NbMo (Cmmm) by r²SCAN => cell volume (4 atoms) 66.64 Å³
YAuGe (#186) by LDA => cell volume (6 atoms) 118.6 Å³
CoTiAl (#107) by MACE-MPA-0 (machine-learned potential) => cell volume 83.30 Å³, number of atoms in the cell 6
K4PbCTe (#160) by GGA-PBE => cell volume (hexagonal axes) 931.3 Å³, number of formula units Z 3
Si5C3 (P-43m) by GGA-PBE => cell volume 101.4 Å³, number of formula units Z 1, volume per atom 12.68 Å³
VCrBeB2 (#136) by r²SCAN => cell volume 174.0 Å³, number of atoms in the cell 20
CuMnAs (#129) by CHGNet 0.3.0 (machine-learned potential) (remark: not the ground state) => cell volume (6 atoms) 85.83 Å³, volume per atom 14.30 Å³
NbAsP (C2/m) by WC => cell volume (Z = 4) 204.7 Å³, volume per atom 17.05 Å³